Computed values

## CrTiO3(OH) [Pmc2_1]
r2SCAN+U results
conduction-band effective mass along a: 2.4 m_0
electron mass parallel to the c-axis: 3.0 m_0
electron effective mass along b: 14 m_0

## cubic perovskite strontium manganese trioxide
r2SCAN+U results
specific heat capacity at constant volume c_V (T = 298 K): 0.523 kJ/(kg K)